Computed values

- silver titanium oxide (Ag2TiO3) (C2/c): GW (G0W0@r²SCAN) computed Eg 2.64 eV
- strontium tin tungsten oxide (SrSnWO6) (P-31c): r²SCAN computed Eg (direct) 3.18 eV, bandgap calculated with spin–orbit coupling (SOC) 3.06 eV
- Hf2ZnGa intermetallic (P4/mmm): GGA-PBEsol computed Eg 0.00 eV
- paraguanajuatite (Bi2Se3), Se 3d5/2 photoelectron line: HSE VBM-referenced binding energy (BE) 52.45 eV
- cubic ZnO2: r²SCAN+D4 volume per atom 9.6 Å^3/atom
- nickel tin nitride (Ni3SnN) (Pm-3m): vdW-DF3-opt2 computed Eg 0.00 eV
- barium thulium sulfide (BaTm2S4) (Pnma): r²SCAN+rVV10 shifted to the HSE06 gap refractive index na at 589 nm 2.42, nb(589 nm) 2.48, refractive index n in the crystallographic c direction at λ = 589 nm 2.46
- Ti3Nb3Sn2 intermetallic (R32): r²SCAN formation energy from the elements -0.28 eV atom⁻¹
- (110) Y2C2Te surface (Cmcm): r²SCAN+rVV10 E_surf 1.07 J/m^2
- platinum zinc phosphide (PtZnP6) (Pn-3): HSE net spin moment 0.00 μB/atom
- Ca4As2O(001) [I4/mmm] on GeAsSe(001) [Pnna]: r²SCAN+rVV10 with HSE06 band edges VBM of Ca4As2O relative to GeAsSe 1.28 eV, CBM of Ca4As2O relative to GeAsSe 0.86 eV
- lanthanum iridium arsenide (LaIrAs2) (R-3m): r²SCAN energy above hull (E_hull) 80 meV atom⁻¹, cohesive energy 5.25 eV atom⁻¹, calculated density 9.68 g cm⁻³, formation energy per atom including spin-orbit coupling -1.039 eV atom⁻¹